{"formula": "PdSr2", "sg": "C2/m, No. 12", "xc": "r2SCAN+rVV10", "E_above_hull [meV per atom]": 14, "cohesive energy per atom [eV atom⁻¹]": 3.20, "N(EF) [per eV per atom]": 0.51, "bare electronic specific heat coefficient γ [mJ/(mol K²)]": 3.57, "crystal density [g/cm^3]": 4.38}
{"formula": "MgPdCuGa", "sg": "F-43m", "xc": "PBEsol", "lowest q = 0 optical phonon frequency ν_opt (minus sign if imaginary) [1/cm]": 108.7, "average linear CTE at room temperature [10⁻⁶/K]": 19.78, "thermodynamic Grüneisen parameter γth at room temperature": 2.590, "isobaric heat capacity at room temperature [J/(mol K)]": 99.36, "entropy (298.15 K) [J/(mol K)]": 148.04}
{"formula": "Nb5Al", "sg": "Cmmm", "xc": "r2SCAN", "E_above_hull [meV per atom]": 43, "cohesive energy per atom [eV atom⁻¹]": 6.09, "N(EF) [per eV per atom]": 0.84, "bare electronic specific heat coefficient γ [mJ/(mol K²)]": 11.94, "crystal density [g/cm^3]": 7.71}
{"formula": "Mn3Na2Cl8", "sg": "R-3m, No. 166", "xc": "r2SCAN+U", "phonon entropy at 50 K [J/(mol K)]": 49, "phonon entropy at 100 K [J/(mol K)]": 160, "phonon entropy at 200 K [J/(mol K)]": 338, "phonon entropy at 298 K [J/(mol K)]": 458, "phonon entropy at 600 K [J/(mol K)]": 679, "phonon entropy at 1000 K [J/(mol K)]": 842}